Calculated properties

KLiPbF₄ (potassium lithium lead fluoride) in No. 11
functional: r2SCAN shifted to the HSE06 gap+SOC
refractive index extrapolated to infinite wavelength: 1.61
optical permittivity ε_opt: 2.59
refractive index at 589 nm: 1.64
birefringence in the long-wavelength limit: 0.031
optical anisotropy Δn (589 nm): 0.032
Abbe no.: 34

RbHSeO4 in P1
functional: r2SCAN shifted to the HSE06 gap
refractive index extrapolated to infinite wavelength: 1.59
optical permittivity ε_opt: 2.51
refractive index at 589 nm: 1.60
birefringence in the long-wavelength limit: 0.030
optical anisotropy Δn (589 nm): 0.030
Abbe no.: 58

HgSbI in No. 12
functional: r2SCAN+rVV10 shifted to the HSE06 gap
refractive index extrapolated to infinite wavelength: 3.03
optical permittivity ε_opt: 9.21
refractive index at 589 nm: 3.66
birefringence in the long-wavelength limit: 0.678
optical anisotropy Δn (589 nm): 1.061
energy at which direct absorption first reaches 1 per micrometre: 1.75 eV

CsRbNpBr6 in P-31c
functional: r2SCAN+rVV10 shifted to the HSE06 gap
refractive index extrapolated to infinite wavelength: 1.74
optical permittivity ε_opt: 3.01
refractive index at 589 nm: 1.78
birefringence in the long-wavelength limit: 0.014
optical anisotropy Δn (589 nm): 0.012
Abbe no.: 20

Y6RhO12 in R-3
functional: r2SCAN shifted to the HSE06 gap
refractive index extrapolated to infinite wavelength: 2.56
optical permittivity ε_opt: 6.55
refractive index at 589 nm: 2.68
birefringence in the long-wavelength limit: 0.021
optical anisotropy Δn (589 nm): 0.797
energy at which direct absorption first reaches 1 per micrometre: 1.44 eV

cobalt(II) pyrophosphate in No. 2
functional: r2SCAN+U shifted to the HSE06 gap
refractive index extrapolated to infinite wavelength: 1.73
optical permittivity ε_opt: 2.98
refractive index at 589 nm: 1.74
birefringence in the long-wavelength limit: 0.025
optical anisotropy Δn (589 nm): 0.027
Abbe no.: 59

BaZn₂O₃ (barium zinc oxide) in No. 71
functional: r2SCAN shifted to the HSE06 gap
refractive index extrapolated to infinite wavelength: 2.00
optical permittivity ε_opt: 4.00
refractive index at 589 nm: 2.05
birefringence in the long-wavelength limit: 0.010
optical anisotropy Δn (589 nm): 0.010
Abbe no.: 30

C₃₂H₂₈Cl₂CuN₄ in No. 2
functional: r2SCAN+rVV10 shifted to the HSE06 gap
refractive index extrapolated to infinite wavelength: 1.81
optical permittivity ε_opt: 3.27
refractive index at 589 nm: 1.85
birefringence in the long-wavelength limit: 0.215
optical anisotropy Δn (589 nm): 0.234
Abbe no.: 23

RhAsS in No. 31
functional: r2SCAN shifted to the HSE06 gap
refractive index extrapolated to infinite wavelength: 3.83
optical permittivity ε_opt: 14.7
refractive index at 589 nm: 5.04
birefringence in the long-wavelength limit: 0.073
optical anisotropy Δn (589 nm): 0.457
energy at which direct absorption first reaches 1 per micrometre: 1.82 eV

Ba₂ZnPuS₅ (barium zinc plutonium sulfide) in No. 36
functional: r2SCAN+rVV10 shifted to the HSE06 gap
refractive index extrapolated to infinite wavelength: 2.45
optical permittivity ε_opt: 5.98
refractive index at 589 nm: 2.56
birefringence in the long-wavelength limit: 0.201
optical anisotropy Δn (589 nm): 0.243
energy at which direct absorption first reaches 1 per micrometre: 1.70 eV

Cs₂Nd₂PaSe₆ (cesium neodymium protactinium selenide) in No. 12
functional: r2SCAN+rVV10 shifted to the HSE06 gap
refractive index extrapolated to infinite wavelength: 2.17
optical permittivity ε_opt: 4.70
refractive index at 589 nm: 2.40
birefringence in the long-wavelength limit: 0.154
optical anisotropy Δn (589 nm): 0.356
energy at which direct absorption first reaches 1 per micrometre: 2.08 eV

ZnIn₂SnP₄ (zinc indium tin phosphide) in No. 121
functional: r2SCAN shifted to the HSE06 gap
refractive index extrapolated to infinite wavelength: 3.08
optical permittivity ε_opt: 9.51
refractive index at 589 nm: 3.53
birefringence in the long-wavelength limit: 0.010
optical anisotropy Δn (589 nm): 0.012
energy at which direct absorption first reaches 1 per micrometre: 1.52 eV